First-principles data

Q: What does r2SCAN+rVV10 give for Ac6 Mn1 S14 Si2 in #143?
A: The asymptotic Curie temperature is -3.0 K.

Task: estimate the DFT (r2SCAN) result for Bi1 Co1 Sc1 in #216.
Answer: asymptotic Curie temperature -28 K

Task: estimate the DFT (r2SCAN) result for F1 Gd1 O3 Te1 in #11.
Answer: asymptotic Curie temperature -0.32 K

Q: What does r2SCAN+U give for F4 Fe3 O2 in #6?
A: The asymptotic Curie temperature is -772 K.

Task: estimate the r2SCAN+U result for Co3TeO6 in C2/c.
Answer: asymptotic Curie temperature -39 K

Q: What does r2SCAN+U give for Fe1 Mg2 O6 Sb1 in #146?
A: The asymptotic Curie temperature is -37 K.

Q: What does r2SCAN+rVV10 give for Cr1 P2 Rb1 S3 Se4 in #5?
A: The asymptotic Curie temperature is -22 K.

Task: estimate the r2SCAN+U result for Cu2 O7 P1 V1 in #8.
Answer: asymptotic Curie temperature -15 K

Task: estimate the r2SCAN+U result for LaMo2O6 in P21.
Answer: asymptotic Curie temperature 92 K

Task: estimate the r2SCAN+U result for Ba3 Mn1 Mo2 O9 in #5.
Answer: asymptotic Curie temperature -52 K

Task: estimate the r2SCAN+U result for Hf1 Mo1 O6 Sr2 in #14.
Answer: asymptotic Curie temperature -16 K

Q: What does DFT (r2SCAN) give for Co8 Mn1 S8 in #225?
A: The asymptotic Curie temperature is -789 K.

Task: estimate the DFT (r2SCAN) result for Ba4 Ir1 O8 Ti1 in #65.
Answer: asymptotic Curie temperature -4.3 K

Q: What does r2SCAN+U give for La2 Mn1 O6 Rh1 in #12?
A: The asymptotic Curie temperature is 9.4 K.

Task: estimate the r2SCAN+U+rVV10 result for FeRu2(CO)6Cl6·2H2O in #14.
Answer: asymptotic Curie temperature -0.54 K

Task: estimate the r2SCAN+U result for Al1 F6 In1 Mn1 in #149.
Answer: asymptotic Curie temperature 0.21 K

Q: What does DFT (r2SCAN) give for C1 P1 Sc4 in #15?
A: The asymptotic Curie temperature is 58 K.

Task: estimate the r2SCAN+U result for F1 O2 W1 in #7.
Answer: asymptotic Curie temperature 165 K

Q: What does r2SCAN+U give for B1 Fe2 O12 P3 in #176?
A: The asymptotic Curie temperature is -40 K.

Task: estimate the r2SCAN+U result for Co1 F6 Ga1 Li1 in #102.
Answer: asymptotic Curie temperature -1.3 K

Task: estimate the r2SCAN+U+rVV10 result for Br2 Cl1 Fe1 in #44.
Answer: asymptotic Curie temperature -52 K

Q: What does r2SCAN+U give for Cu3Fe2(SeO3)6 in P21/c?
A: The asymptotic Curie temperature is -81 K.

Task: estimate the DFT (r2SCAN) result for Sr2IrO5 in Pnma.
Answer: asymptotic Curie temperature -249 K

Task: estimate the r2SCAN+U result for Cr1 F6 Sn1 Zn1 in #9.
Answer: asymptotic Curie temperature 0.45 K

Q: What does DFT (r2SCAN) give for Co2 Rh1 Si2 in #127?
A: The asymptotic Curie temperature is 73 K.

Task: estimate the DFT (r2SCAN) result for double perovskite Ca2InOsO6.
Answer: asymptotic Curie temperature -89 K

Task: estimate the DFT (r2SCAN) result for Cr2RhC in R3m (remark: The state that began with all its spins parallel has moments of quite other sizes and reversed spins on Cr2, and lies 44 meV per spin above this order in r2SCAN, which is far less than spins in those directions do in the model. So its spins don't follow the model, and none of these values can be relied on).
Answer: asymptotic Curie temperature -390 K

Task: estimate the DFT (r2SCAN) result for F6 Ru1 Sr1 in #2 (remark: Some of its fitted couplings may be false, so none of these values can be relied on).
Answer: asymptotic Curie temperature 0.44 K

Q: What does r2SCAN+U give for inverse weberite MnVF5·2H2O?
A: The asymptotic Curie temperature is -9.7 K.

Q: What does r2SCAN+U give for B12 Na2 Ni2 O21 in #15?
A: The asymptotic Curie temperature is -4.9 K.

Task: estimate the DFT (r2SCAN) result for Ni15 O28 in #1.
Answer: asymptotic Curie temperature -242 K

Task: estimate the r2SCAN+U result for Cd1 Ni4 O8 in #166.
Answer: asymptotic Curie temperature -64 K